DFT results

1. CsCu2NiCl8 (P-3): r2SCAN+U+rVV10 E above hull 110 meV per atom, electronic DOS g(E_F) 0.50 per eV per atom, unrenormalised electronic heat capacity coefficient 14.0 mJ/(mol K²), density 3.48 g cm⁻³
2. SnNi7 (P-6m2): PBEsol+DMFT Sommerfeld parameter γ 96.56 mJ/(mol K²)
3. OsY7Br12 (R-3): r2SCAN+rVV10 E above hull 7 meV per atom, E_coh 4.64 eV atom⁻¹, electronic DOS g(E_F) 0.20 per eV per atom, unrenormalised electronic heat capacity coefficient 9.4 mJ/(mol K²), density 4.79 g cm⁻³, ΔH_f (incl. SOC) -1.795 eV atom⁻¹
4. GaIr2TiY (I-4m2): r2SCAN E above hull 58 meV per atom, E_coh 6.07 eV atom⁻¹, electronic DOS g(E_F) 0.61 per eV per atom, unrenormalised electronic heat capacity coefficient 7.25 mJ/(mol K²), density 10.7 g cm⁻³, ΔH_f (incl. SOC) -0.885 eV atom⁻¹
5. RhPdNb6 (Pm-3): r2SCAN directionally averaged linear coefficient of thermal expansion (CTE) at 300 K 6.229 ppm/°C, average Grüneisen parameter at 300 K 1.629, heat capacity C_p at 300 K 196.56 J/(mol K), S(298.15 K) 274.40 J/(mol K)
6. Cr3CsF9 (P6/mmm): r2SCAN+U E above hull 0.0 meV per atom, electronic DOS g(E_F) 0.10 per eV per atom, unrenormalised electronic heat capacity coefficient 3.1 mJ/(mol K²), density 4.04 g cm⁻³
7. Sn2Co2Ca2C (C2/m): r2SCAN E above hull 147 meV per atom, E_coh 4.25 eV atom⁻¹, electronic DOS g(E_F) 0.37 per eV per atom, unrenormalised electronic heat capacity coefficient 6.09 mJ/(mol K²), density 5.46 g cm⁻³, ΔH_f (incl. SOC) -0.282 eV atom⁻¹
8. Gd2Ni2O5 (R32): PET-OMat, harmonic, at constant volume, on a structure that the potential relaxed and DFT didn't harmonic heat capacity at 298 K by a learned potential 188.1 J/(mol K)
9. Y2Pd6B (R-3m), (0001) surface, 9.3 Å film: PBEsol+DMFT Sommerfeld parameter γ 11.781 mJ/(mol K²)
10. In2Pt2Ca (P2_1/m): r2SCAN E above hull 48 meV per atom, E_coh 4.43 eV atom⁻¹, electronic DOS g(E_F) 0.40 per eV per atom, unrenormalised electronic heat capacity coefficient 4.70 mJ/(mol K²), density 9.74 g cm⁻³, ΔH_f (incl. SOC) -0.745 eV atom⁻¹
11. Ta2NiZn2O8 (C2/c): harmonic phonons (r2SCAN+U, with PBEsol+U's Born charges) upper limit over lower limit of the lowest-frequency gap in the r2SCAN+U phonon spectrum (set to 1 without a gap) 1.05, phonon zero-point energy E_ZP from r2SCAN with a Hubbard U correction 66.0 meV per atom, vibrational entropy at 298 K (r2SCAN+U) 261 J/(mol K), vibrational heat capacity C_v at 298 K from r2SCAN+U harmonic phonons 248 J/(mol K)
12. BaPtAs2O8 (P-3): r2SCAN constant-volume heat capacity at 50 K 48 J/(mol K), constant-volume heat capacity at 100 K 104 J/(mol K), constant-volume heat capacity at 200 K 176 J/(mol K), constant-volume heat capacity at 298 K 218 J/(mol K), constant-volume heat capacity at 600 K 271 J/(mol K), constant-volume heat capacity at 1000 K 288 J/(mol K)
13. MnSbF2 (R-3m): r2SCAN+U+rVV10 E above hull 315 meV per atom, electronic DOS g(E_F) 0.22 per eV per atom, unrenormalised electronic heat capacity coefficient 2.12 mJ/(mol K²), density 4.49 g cm⁻³, ΔH_f (incl. SOC) -1.897 eV atom⁻¹
14. Ti2YBa3O9 (P-3m1): r2SCAN E above hull 44 meV per atom, E_coh 6.30 eV atom⁻¹, electronic DOS g(E_F) 0.33 per eV per atom, unrenormalised electronic heat capacity coefficient 11.9 mJ/(mol K²), density 5.79 g cm⁻³
15. (001)-oriented CoVAs surface (Pnma), 3.4 Å thick film: PBEsol+DMFT Sommerfeld parameter γ 17.280 mJ/(mol K²)
16. SnNiBa (C2/m): r2SCAN+rVV10 E above hull 140 meV per atom, E_coh 3.97 eV atom⁻¹, electronic DOS g(E_F) 0.96 per eV per atom, unrenormalised electronic heat capacity coefficient 6.75 mJ/(mol K²), density 6.38 g cm⁻³, ΔH_f (incl. SOC) -0.441 eV atom⁻¹